Nb₄GaSnC₂ (P6̄m2)
functional: DFT (r2SCAN)
mean Bader atomic volume of niobium: 13.8 Å³
mean Bader atomic volume of gallium: 19.8 Å³
mean Bader atomic volume of tin: 23.4 Å³
mean Bader atomic volume of carbon: 11.4 Å³

Sr₂UNpO₆ (P2₁/c)
functional: r2SCAN+U
mean Bader atomic volume of strontium: 17.2 Å³
mean Bader atomic volume of uranium: 17.0 Å³
mean Bader atomic volume of neptunium: 16.5 Å³
mean Bader atomic volume of oxygen: 15.4 Å³

PdPt₃ (I4/mmm)
functional: DFT (r2SCAN)
mean Bader atomic volume of palladium: 13.5 Å³
mean Bader atomic volume of platinum: 15.7 Å³

TiMoC₂ (R3̄m)
functional: DFT (r2SCAN)
mean Bader atomic volume of titanium: 7.7 Å³
mean Bader atomic volume of molybdenum: 11.0 Å³
mean Bader atomic volume of carbon: 11.0 Å³

Tl₂Se₃O₇ (P1̄)
functional: DFT (r2SCAN)
mean Bader atomic volume of thallium: 32.1 Å³
mean Bader atomic volume of selenium: 16.8 Å³
mean Bader atomic volume of oxygen: 15.8 Å³

La₃Pd₂AgIn₃ (P6̄2m)
functional: DFT (r2SCAN)
mean Bader atomic volume of lanthanum: 23.1 Å³
mean Bader atomic volume of palladium: 26.4 Å³
mean Bader atomic volume of silver: 23.0 Å³
mean Bader atomic volume of indium: 25.9 Å³

C₆H₁₈MnN₄Se₃Sn (P1̄)
functional: r2SCAN+rVV10
mean Bader atomic volume of nitrogen: 12.2 Å³
mean Bader atomic volume of hydrogen: 5.6 Å³
mean Bader atomic volume of manganese: 12.1 Å³
mean Bader atomic volume of tin: 20.7 Å³
mean Bader atomic volume of carbon: 7.6 Å³
mean Bader atomic volume of selenium: 37.2 Å³

Ba₃MgUS₆ (R3̄c)
functional: r2SCAN+rVV10
mean Bader atomic volume of barium: 26.2 Å³
mean Bader atomic volume of magnesium: 5.5 Å³
mean Bader atomic volume of uranium: 21.2 Å³
mean Bader atomic volume of sulfur: 30.4 Å³

Ti₃BiH (Pm3̄m)
functional: DFT (r2SCAN)
mean Bader atomic volume of titanium: 13.0 Å³
mean Bader atomic volume of bismuth: 29.6 Å³
mean Bader atomic volume of hydrogen: 6.1 Å³

ordered CaNi₂Ge₀.₅Si₁.₅ (P4̄m2)
functional: DFT (r2SCAN)
mean Bader atomic volume of calcium: 12.4 Å³
mean Bader atomic volume of nickel: 15.3 Å³
mean Bader atomic volume of germanium: 16.9 Å³
mean Bader atomic volume of silicon: 16.5 Å³

CrPd₆Cu₂ (C2/m)
functional: DFT (r2SCAN)
mean Bader atomic volume of chromium: 10.5 Å³
mean Bader atomic volume of palladium: 15.6 Å³
mean Bader atomic volume of copper: 11.5 Å³

Sc2Mn3Ni (P63/mmc)
functional: DFT (r2SCAN)
mean Bader atomic volume of scandium: 11.8 Å³
mean Bader atomic volume of manganese: 17.5 Å³
mean Bader atomic volume of nickel: 18.9 Å³

SrZnP2 (Pnma)
functional: DFT (r2SCAN)
mean Bader atomic volume of strontium: 18.7 Å³
mean Bader atomic volume of zinc: 13.0 Å³
mean Bader atomic volume of phosphorus: 26.3 Å³

IrAuB (Fddd)
functional: DFT (r2SCAN)
mean Bader atomic volume of iridium: 16.1 Å³
mean Bader atomic volume of gold: 17.3 Å³
mean Bader atomic volume of boron: 6.4 Å³

CoNi₃ (P6₃/mmc)
functional: DFT (r2SCAN)
mean Bader atomic volume of cobalt: 10.3 Å³
mean Bader atomic volume of nickel: 10.7 Å³

EuZn₂Sb₂ (P3̄m1)
functional: r2SCAN+rVV10
mean Bader atomic volume of europium: 21.6 Å³
mean Bader atomic volume of zinc: 17.7 Å³
mean Bader atomic volume of antimony: 36.2 Å³

MgSnTe₂ (P3m1)
functional: r2SCAN+rVV10
mean Bader atomic volume of magnesium: 7.8 Å³
mean Bader atomic volume of tin: 27.2 Å³
mean Bader atomic volume of tellurium: 50.0 Å³

CsTc(PO₄)₂ (R3̄)
functional: DFT (r2SCAN)
mean Bader atomic volume of cesium: 38.2 Å³
mean Bader atomic volume of technetium: 9.6 Å³
mean Bader atomic volume of phosphorus: 2.9 Å³
mean Bader atomic volume of oxygen: 16.0 Å³

Pd₃RhSe₈ (R3̄m)
functional: r2SCAN+rVV10
mean Bader atomic volume of palladium: 15.3 Å³
mean Bader atomic volume of rhodium: 15.1 Å³
mean Bader atomic volume of selenium: 24.6 Å³

Mg2Ag2Ga (Cmc21)
functional: DFT (r2SCAN)
mean Bader atomic volume of magnesium: 6.7 Å³
mean Bader atomic volume of silver: 26.9 Å³
mean Bader atomic volume of gallium: 23.9 Å³

BaPdO₃ (C2/m)
functional: DFT (r2SCAN)
mean Bader atomic volume of barium: 22.6 Å³
mean Bader atomic volume of palladium: 11.0 Å³
mean Bader atomic volume of oxygen: 12.6 Å³

ordered Sr₀.₇₅Ca₀.₂₅FeO₃ (P4/mmm)
functional: r2SCAN+U
mean Bader atomic volume of strontium: 14.9 Å³
mean Bader atomic volume of calcium: 11.9 Å³
mean Bader atomic volume of iron: 6.6 Å³
mean Bader atomic volume of oxygen: 11.8 Å³

Sc₃InO (Cm)
functional: DFT (r2SCAN)
mean Bader atomic volume of scandium: 14.3 Å³
mean Bader atomic volume of indium: 38.7 Å³
mean Bader atomic volume of oxygen: 12.7 Å³

Li₂Sn₅Cl₁₂ (C2/m)
functional: r2SCAN+rVV10
mean Bader atomic volume of lithium: 3.6 Å³
mean Bader atomic volume of tin: 23.1 Å³
mean Bader atomic volume of chlorine: 31.2 Å³

AuInSb (P3m1)
functional: r2SCAN+rVV10
mean Bader atomic volume of gold: 25.1 Å³
mean Bader atomic volume of indium: 21.1 Å³
mean Bader atomic volume of antimony: 26.5 Å³

CsNaZnI₄ (P2₁/m)
functional: r2SCAN+rVV10
mean Bader atomic volume of cesium: 40.6 Å³
mean Bader atomic volume of sodium: 11.2 Å³
mean Bader atomic volume of zinc: 14.9 Å³
mean Bader atomic volume of iodine: 53.2 Å³

Li₅Tl₂ (R3̄m)
functional: DFT (r2SCAN)
mean Bader atomic volume of lithium: 4.1 Å³
mean Bader atomic volume of thallium: 54.6 Å³

CaScIn₂ (P4/mmm)
functional: DFT (r2SCAN)
mean Bader atomic volume of scandium: 15.1 Å³
mean Bader atomic volume of calcium: 14.2 Å³
mean Bader atomic volume of indium: 34.8 Å³

Y₄RhZn₂Al (R3̄m)
functional: DFT (r2SCAN)
mean Bader atomic volume of yttrium: 16.7 Å³
mean Bader atomic volume of rhodium: 31.3 Å³
mean Bader atomic volume of zinc: 24.8 Å³
mean Bader atomic volume of aluminum: 28.8 Å³

Mg₁₆Al₁₂S (R3m)
functional: DFT (r2SCAN)
mean Bader atomic volume of magnesium: 8.1 Å³
mean Bader atomic volume of aluminum: 34.5 Å³
mean Bader atomic volume of sulfur: 28.2 Å³

Pr2AuP3 (Pnma)
functional: DFT (r2SCAN)
mean Bader atomic volume of praseodymium: 20.1 Å³
mean Bader atomic volume of gold: 22.9 Å³
mean Bader atomic volume of phosphorus: 23.8 Å³

Sc₅CrRu₆ (Immm)
functional: DFT (r2SCAN)
mean Bader atomic volume of scandium: 9.8 Å³
mean Bader atomic volume of chromium: 11.3 Å³
mean Bader atomic volume of ruthenium: 21.3 Å³